First-principles data

Crystal & Symmetry & System & Method & Remark & Result & expt. \\
\hline
rhombohedral BaTiO3 & R3m & +1.6% biaxial strain in the (11-20) plane, other dimensions held & DFT (PBEsol) & - & theoretical smallest direct gap 2.910 eV & unstrained BaTiO3 (tetragonal, P4mm): smallest direct gap 3.05 eV (single crystal, 298 K, from k^2 extrapolation, optical absorption edge) \\
sinoite (Si2N2O) & - & C-for-N substitution adjacent to interstitial H & HSE06 hybrid DFT & C_N–H_i(-2) is lower with its parts further apart & metastable transition level above valence band (-1/-2) 4.05 eV; metastable transition level below conduction band (-1/-2) 2.56 eV & - \\
LaAuSnTe3 & P21/m & - & r²SCAN+rVV10 & - & band centre from the valence band top (filled shells, Sn 5s) -5.95 eV; electrons per atom (filled shells, Sn 5p) 1.9; electrons per atom (filled shells, Te 5s) 1.7; band centre from the valence band top (filled shells, Te 5s) -11.35 eV; electrons per atom (filled shells, Te 5p) 4.4; band centre from the valence band top (filled shells, Te 5p) -2.72 eV & - \\
rhombohedral magnesium manganese oxide MgMnO2 & #166 & at 300 kelvin & r²SCAN+U & - & lattice thermal conductivity within one 100 nm grain (a) 11 W/(m K); lattice thermal conductivity within one 100 nm grain (b) 11 W/(m K); lattice thermal conductivity within one 100 nm grain (c) 7.0 W/(m K) & - \\
rhombohedral SrZr4(AsO4)6 & #148 & - & r2SCAN meta-GGA & - & density 3.80 g/cm³; energy above competing phases -4 meV/atom; cohesive energy 5.47 eV/atom & - \\
BaPt2Sb2 & I4/mmm & - & r2SCAN meta-GGA & - & volume 25.5 Å³/atom & - \\
hexagonal barium chromium nitride Ba3CrN3 & #176 & - & DFT (PBEsol) & - & density of states within about 0.4 eV of the Fermi level 0.260 states/eV per atom & - \\
CoHF3 & P21/c & - & r²SCAN+rVV10 & - & barrier to sliding 143.35 meV/Å²; barrier to sliding, at the harder gap if there are two 143.35 meV/Å² & - \\
Ta2W3C2N3 & Amm2 & -1.5% biaxial strain in the (010) plane & r2SCAN meta-GGA & - & lattice constant a 2.810 Å; lattice constant b 2.950 Å; lattice constant c 24.96 Å; density 15.72 g/cm³; mean distance to the nearest neighbour 2.176 Å; shortest distance from N to its first shell of neighbours 2.161 Å & - \\
Sr2Ta2O5N & P4/mmm & - & r2SCAN meta-GGA & - & volume 13.1 Å³/atom & - \\
rhombohedral InGeTe3 & #148 & - & r²SCAN+rVV10 & - & net magnetic moment 0.00 μB/atom & - \\
rhombohedral Rh2(SO4)3 & #148 & - & r²SCAN with spin–orbit coupling & The holes are so heavy that they may hop rather than move in bands, which the calculation assumes & undoped Seebeck coefficient (a, 900 K) -409 μV/K; undoped Seebeck coefficient (c, 900 K) -712 μV/K & - \\
MnSn2I6 & P-31m & - & HSE06 hybrid DFT & - & theoretical band gap 2.67 eV & - \\
tetragonal calcium palladium zinc germanide CaPdZnGe2 & #119 & - & r2SCAN meta-GGA & - & mean Bader charge (Ca) 1.41 e; mean Bader charge (Pd) -0.64 e; mean Bader charge (Zn) 0.24 e; mean Bader charge (Ge) -0.51 e & - \\
tetragonal strontium magnesium arsenide SrMg2As2 & #139 & - & PBEsol+D3(BJ) & - & extinction coefficient at 193 nm 2.182 & - \\
LaSF(001) (P4/nmm)/LaYO3(100) (Pnma) heterostructure & - & - & r²SCAN+rVV10 with HSE06 band edges & - & valence offset (film less substrate) 0.632 eV; conduction offset (film less substrate) -3.37 eV & - \\
triclinic C18H18Eu2N2O22 & #2 & - & r²SCAN+rVV10 & - & energy above hull 115 meV/atom; cohesive energy 5.16 eV/atom; density 2.52 g/cm³ & - \\
NaHgCl3 & Pnma & - & r²SCAN+rVV10 and r²SCAN & - & strongest infrared line 160 cm-1; strongest infrared line's intensity 120 km/mol; total infrared intensity 600 km/mol; highest polar longitudinal frequency 346 cm-1 & - \\
MgHfTi & Cmcm & - & r2SCAN meta-GGA & - & nearest neighbours (Ti–Ti) 2.64 Å; nearest neighbours (Hf–Ti) 2.92 Å; nearest neighbours (Mg–Ti) 2.99 Å & - \\
theta-Al2O3 & - & N-for-O substitution adjacent to an O vacancy & HSE06 hybrid DFT & - & net spin moment (charge +3) 0 μB; net spin moment (charge +1) 0 μB; net spin moment (charge -1) 0 μB & - \\
trigonal barium strontium ruthenium oxide Ba3SrRu2O9 & #164 & - & r²SCAN with spin–orbit coupling & - & magnetic anisotropy constant 0.40 MJ/m³; magnetic anisotropy energy 0.27 meV per magnetic atom & - \\
infinite-layer LaNiO2 & - & - & r²SCAN+U & - & log moment slope with log volume 0.42; hydrostatic bulk modulus 152 GPa & - \\
Ba6Mn5OS15 & C2221 & - & r2SCAN meta-GGA & - & electrons per atom (filled shells, Ba 5p) 6.0; band centre from the valence band top (filled shells, Ba 5p) -12.37 eV; electrons per atom (filled shells, Mn 3d) 5.3; band centre from the valence band top (filled shells, Mn 3d) -3.40 eV; electrons per atom (filled shells, O 2p) 5.0; band centre from the valence band top (filled shells, O 2p) -3.42 eV & - \\
orthorhombic V-Ta-Sn compound V2TaSn & #63 & -0.75% equibiaxial strain in (001) & HSE06 hybrid DFT & without LO-TO splitting & highest zone-center phonon frequency 298 cm-1 & - \\